Computed values

At the HSE06 level, ScMo5 (C2/m, #12) shows a heat of formation of 0.07 eV/atom.

According to PBEsol, Nb6Cr7 (R-3m) has a computed Eg of 0.00 eV.

According to r²SCAN+rVV10, amorphous germanium-arsenic-tellurium-selenium (29 at.% Ge, 21 at.% As, 42 at.% Te and 8 at.% Se) (remark: a learned potential made the glass) has a site-averaged As Born charge of 0.17 e, a site-averaged Ge Born charge of 2.04 e, a site-averaged Se Born charge of -1.90 e and a site-averaged Te Born charge of -1.16 e.

At the r2SCAN level, Y4RuZn3 (P4/mmm) shows a resistivity ρ at 300 K of 42.2 μΩ cm.

According to r²SCAN+rVV10, Cs2CuNbSe4 (Fddd, #70) (300 K) has a 100 × F_cubic/F_harmonic at classical thermal displacements of 21, a 100 × τ_4ph⁻¹/τ_total⁻¹ for heat-carrying modes of 13 and a tunnelling contribution as a percentage of thermal conductivity of 13.

According to HSE06 + spin-orbit coupling, electrons as charge carriers in La2Ti3O9 (C2/m, #12) has a thermopower S with 1e+18 carriers/cm³ at 900 K of -668 uV/K, a thermopower S with 1e+19 carriers/cm³ at 900 K of -470 uV/K, a thermopower S with 1e+20 carriers/cm³ at 900 K of -275 uV/K and a thermopower S with 1e+21 carriers/cm³ at 900 K of -104 uV/K.

According to r²SCAN+rVV10 with HSE06 band edges, Br on Se's site in As2Se3 (C2/m) (site 4i at 0.47 0 0.71, in the growth that favours it most) has a ΔEf(q = +1) with the Fermi energy at the VBM of 0.20 eV and a ΔEf(q = -1) with the Fermi energy at the VBM of 1.78 eV.

At the r2SCAN level, La3Pd8Ag (R3m) shows a G of 33.3 GPa, a Young's modulus of 90.7 GPa, a transverse contraction ratio of 0.36, a crystallographic density Dx of 9.87 g/cm3, a bulk modulus B of 109 GPa and a universal anisotropy factor AU of 0.53.